Calculations on CaMgAsBr in P4/nmm with MACE-MPA-0 (machine-learned potential) yield an E_form of -1.18 eV atom⁻¹.